Simulation summary

trigonal MgI₂(0001) on cubic CuI(110); r²SCAN+rVV10; ideal work of separation: 0.138 J m-2; closest atomic contact across the interface: 3.86 Å; interface dipole: -0.0205 eV
Pd₉GaSn₂ intermetallic (I4mm); DFT-r2SCAN; atomic volume: 16 Å^3/atom
strontium palladium oxide Sr₄PdO₆ (R3̄c); r²SCAN's bands fitted to HSE06's (with spin-orbit coupling); electronic band gap used (HSE06 hybrid functional, spin-orbit effects included): 3.32 eV
ordered ScSi₁.₅Ge₀.₅ (R3̄m), on the lattice of Sc2Al3Ge; DFT-PBEsol; direction-averaged ω_p: 5.817 eV; in-plane Drude plasma frequency: 5.830 eV; free-carrier plasma energy in the c direction: 5.789 eV; (ρλ)_avg over directions: 7.161 10⁻¹⁶ Ω m²; ρ_0λ within the basal plane: 7.220 10⁻¹⁶ Ω m²; c-axis resistivity scaling figure of merit (ρ_0λ): 7.047 10⁻¹⁶ Ω m²
LaCaSrSbO₆ (Pc), free carriers (electrons); HSE06 with spin–orbit coupling; (PF/τ)_max (300 K): 2.9 ×10¹⁰ W/(m K² s); (PF/τ)_max (600 K): 7.8 ×10¹⁰ W/(m K² s)
CaNiRu intermetallic (Imma); DFT-r2SCAN; density of states at the Fermi level: 0.79 per eV per atom
lithium samarium manganese sulfide LiSm₂MnS₅ (Cmc2₁); DFT-r2SCAN; density-of-states mass of conduction electrons: 0.76 m₀; effective conduction band density of states (300 K): 1.7e+19 per cm³; spacing of the two lowest conduction bands in the spin channel of the CBM: 0.69 eV; m_h*: 1.7 m₀; effective hole mass for density of states calculations: 1.8 m₀; effective density of states in the valence band at 300 K: 6.3e+19 per cm³
CuBa₂O₂Se (P4/mmm); DFT-r2SCAN; shear modulus G: 39.9 GPa; Young's modulus (Y): 100 GPa; Poisson ratio (ν): 0.26; mass per unit volume: 6.18 g/cm^3; bulk modulus (K): 67.3 GPa; A^U: 0.33
Ni₂Cu₇Sn₃ intermetallic (P3m1), at 20 GPa; MACE-MPA-0 (machine-learned potential); atomic volume: 12 Å^3/atom
barium silicide Ba₂Si₃ (Cmcm), (010) surface; DFT-r2SCAN; E_vac − E_F: 1.9 eV
A15 V₃Ge (Pm3̄n); DFT-r2SCAN; principal EFG component V_zz at the V site: 0.90 ×10²¹ V/m²; asymmetry parameter of the electric field gradient at V: 0.00; size of the V NMR quadrupolar coupling C_Q: 1.13 MHz; highest V NQR frequency: 0.242 MHz; principal EFG component V_zz at the Ge site: 0.00 ×10²¹ V/m²
hexagonal TaSi₂; DFT-r2SCAN; principal EFG component V_zz at the Ta site: 7.00 ×10²¹ V/m²; asymmetry parameter of the electric field gradient at Ta: 0.78; size of the Ta NMR quadrupolar coupling C_Q: 536 MHz; highest Ta NQR frequency: 107 MHz; principal EFG component V_zz at the Si site: -2.67 ×10²¹ V/m²; asymmetry parameter of the electric field gradient at Si: 0.49